DFT-PBE predicts that In3GaSb4 in P-43m has a unit cell volume of 278.6 Å³ and a number of formula units Z of 1.
DFT-PBEsol predicts that tetragonal Al₄Ni₃Pt in P4/mmm, no. 123 has a unit-cell volume (Z = 1) of 99.44 Å³.
DFT-PBE predicts that Ru4Ge3Si in R3 has a volume of the unit cell (hexagonal axes) of 343.3 Å³ and a number of formula units Z of 3.
r2SCAN+U+rVV10 gives monoclinic V₃O₆H in Cm, no. 8 a volume of the unit cell of 192.0 Å³ and a number of formula units Z of 2.